Computed values

According to PBEsol+D3(BJ), Ca2CdO3 (calcium cadmium oxide) (#164) (using the Ca2MgO3 cell parameters) has a mean electron mass of 0.41 m_e.

According to hybrid DFT (HSE06), RhRuAl2 (Fm-3m) (on the lattice of RhCoAl2) has a calculated band gap of 0.00 eV.

According to DFT (PBEsol), Al2ZrTi intermetallic (#99) has a resistivity times mean free path, ρλ (mean over directions) of 11.75 10⁻¹⁶ Ω m², a resistivity times mean free path, ρλ (in the basal plane) of 9.667 10⁻¹⁶ Ω m², a resistivity times mean free path, ρλ (along c) of 20.68 10⁻¹⁶ Ω m², a Poisson's ratio (Hill average) of 0.343, a longitudinal speed of sound in a polycrystal of 5.825 km/s and a transverse speed of sound in a polycrystal of 2.846 km/s.

According to r2SCAN+rVV10, SnS (tin sulfide) (#63) has a hole mass (along b) of 0.89 m_e, a hole mass (along c) of 1.3 m_e and a hole mass (along a) of 4.3 m_e. In the lab, SnS (orthorhombic, Pnma) shows a hole mass of 0.2 m_e (single crystal, in the basal plane, infrared free-carrier reflection) and a hole mass of 0.95 m_e (density-of-states).

According to r2SCAN+rVV10, Ba2AlS4 (barium aluminum sulfide) (#11) has a reflectance (450 nm) of 11 %, a reflectance (550 nm) of 25 %, a reflectance (633 nm) of 35 % and a reflectance (650 nm) of 36 %.

According to DFT (r2SCAN), Si (#217) has a strongest Raman line of 465 cm-1, a strongest Raman line percent of area of 21, a strongest Raman line efficiency of 520 ×10⁻⁹ per cm per sr, a total Raman efficiency of 2400 ×10⁻⁹ per cm per sr and a mean electronic permittivity of 10.86. Experiment gives Si (diamond, Fd-3m) an electronic permittivity of 11.9 (298 K).

At the HSE06+D3(BJ) level, CdI2-type HfTe2 (1.5 GPa) shows a volume of 27.0 Å³/atom.

According to DFT (r2SCAN), Na2ZnO2 (sodium zinc oxide) (#14) has a field gradient Vzz (Zn) of 7.51 ×10²¹ V/m², a field gradient's asymmetry (Zn) of 0.73, a quadrupole coupling size (Zn) of 22.1 MHz and a highest NQR line (Zn) of 6.13 MHz.